DFT results

compound & space group & theory & result \\
\hline
La₃AgSiS₇ & P6₃ & DFT (PBE) & unit cell volume 556.1 Å³; number of atoms in the cell 24 \\
hexagonal FeGe & - & r2SCAN+rVV10 & unit cell volume (Z = 3) 86.76 Å³ \\